Crystal; Space group; Case; Functional; Remark; Formation enthalpy [eV]
2H-WS2; -; neutral W-site vacancy (VW), supercell size: 24 atoms, chemical potential limit: W-rich; r²SCAN; doubtful: it includes the strain energy of another functional's geometry; 6.51
Ge1 S4 Sb2; R3m; neutral S-site vacancy (VS) (site 2 of 4), vs. pure elements, 28 atoms/cell; SCAN; doubtful: it includes the strain energy of another functional's geometry; 1.35
Cu1 Ta1; R-3m; neutral antisite Cu on the Ta sublattice (CuTa), supercell size: 32 atoms, chemical potential limit: Cu-rich; GGA-PBE; -; 0.40
Ga2 In1 P3; I-4m2; neutral O in an interstitial position (O_i), vs. pure elements, 30 atoms/cell; DFT-LDA; doubtful: it includes the strain energy of another functional's geometry; -1.79
double perovskite Ba2CoWO6; -; neutral O-site vacancy (VO), in the oxygen-rich limit; r²SCAN+U; -; 5.96
C1 Ta1; P63mc; neutral C-site vacancy (VC) (site 1 of 2), supercell size: 32 atoms, chemical potential limit: Ta-rich; r²SCAN; doubtful: it includes the strain energy of another functional's geometry; 1.54
Al2 Ga2 N3 P1; P3m1; neutral antisite P on the N sublattice (PN) (site 2 of 3), vs. pure elements, 32 atoms/cell; GGA-PBEsol; -; 2.46
Mo1 S2 Se2 W1; Cm; neutral antisite S on the W sublattice (SW), vs. pure elements, 36 atoms/cell; r²SCAN+D3(BJ); -; 6.33
stishovite (SiO2); -; neutral O-site vacancy (VO), biaxially strained by -3.6% in the (001) plane, supercell of 24 atoms, silicon-rich; r²SCAN; doubtful: it includes the strain energy of another functional's geometry; 2.64
Cu1 K2 Se4 V1; Fddd; neutral Se-site vacancy (v_Se), in the selenium-rich limit; r²SCAN+rVV10; -; 2.89
Co1 S8 Sn2 Ta1; Pm; neutral S-site vacancy (VS), in the sulfur-rich limit; r²SCAN+rVV10; -; 0.88
Nb1 O8 Ta1 Y2; C2; neutral O-site vacancy (VO) (site 2 of 4), vs. pure elements, 24 atoms/cell; SevenNet-0 (machine-learned potential); -; 6.46